1. Ba2NdO6Ru in Fm-3m: HSE06 (remark: 4f levels left out) theoretical minimum direct energy gap 2.42 eV
2. C3H12B5NO10 in P-1: HSE06 theoretical minimum direct energy gap 8.05 eV, theoretical electronic band gap Eg with SOC included 8.00 eV
3. ErLuAg2O4 in P-3m1: HSE06 (remark: 4f levels left out) theoretical minimum direct energy gap 4.09 eV
4. K2PdS2 in Immm: HSE06 theoretical minimum direct energy gap 2.79 eV, theoretical electronic band gap Eg with SOC included 2.23 eV